Crystal	Symmetry	Theory	Remark	Result
Eu2MoO4	Pbca	r2SCAN+U	-	cell volume (Z = 4) 402.9 Å³
Zn4SSe3	R3m	GGA-PBEsol	-	cell volume (hexagonal axes) 517.0 Å³; number of formula units Z 3
β-CoAl	-	r²SCAN	-	cell volume 22.46 Å³; number of formula units Z 1; volume per atom 11.23 Å³
Ba2SrNa	Cmmm	GGA-PBEsol	doubtful: it relaxed to a cell whose proportions differ from the given one's by over 8%	cell volume (8 atoms) 423.4 Å³; volume per atom 52.92 Å³
IrPt3Ge4	Pm	r²SCAN	-	cell volume (8 atoms) 128.9 Å³; volume per atom 16.11 Å³
WCu	P4/nmm	r²SCAN	-	cell volume (80 atoms) 1115 Å³
LuAs2P	Pm	r²SCAN	-	cell volume (4 atoms) 81.05 Å³
CrB-type PrNi	-	vdW-DF2	-	cell volume (Z = 4) 194.3 Å³
K2MnF2Cl4	I4/mmm	HSE	-	cell volume (18 atoms) 431.2 Å³
orthorhombic Ga2Se3	Imm2	HSE	-	cell volume 256.1 Å³; number of formula units Z 2
W3MoSe4Te4	Pmm2	PBE+D3(BJ)	-	cell volume 265.4 Å³; number of formula units Z 1; volume per atom 22.11 Å³
ordered W0.5Mo0.5O2	Cm	PET-OMAD-S+D3(BJ) (machine-learned potential)	-	cell volume (12 atoms) 134.3 Å³; volume per atom 11.20 Å³
BeCdSeTe	Pmm2	r2SCAN+D3(BJ)-ATM	-	cell volume (4 atoms) 100.3 Å³; volume per atom 25.08 Å³
TaRhCo2	P4/mmm	PET-OMAD-S (machine-learned potential)	-	cell volume (Z = 1) 49.99 Å³
V2InC	P63/mmc	GGA-PBEsol	-	cell volume (8 atoms) 103.9 Å³
ZrCrMn	Pm	r²SCAN	-	cell volume 199.4 Å³; number of atoms in the cell 12
KCa26O27	Fm-3m	r²SCAN	-	cell volume (Z = 4) 3009 Å³; volume per atom 13.93 Å³
shandite-type Ni3Tl2S2	-	r²SCAN	-	cell volume (hexagonal axes, Z = 3) 362.2 Å³
NaCdSi	P4/nmm	r²SCAN	-	cell volume (6 atoms) 137.9 Å³
Sc2Li	P21/m	r²SCAN	-	cell volume (6 atoms) 135.8 Å³
SrCuSn3	I4mm	vdW-DF-C09	-	cell volume (10 atoms) 256.5 Å³
U2Ta	I4/mmm	GGA-PBEsol	-	cell volume 115.4 Å³; number of formula units Z 2; volume per atom 19.24 Å³
Mg3Cd3Zn4Sn2	I4/mmm	HSE	-	cell volume 489.8 Å³; number of formula units Z 2
CrSi2	I4/mmm	GGA-PBE	-	cell volume 71.43 Å³; number of formula units Z 2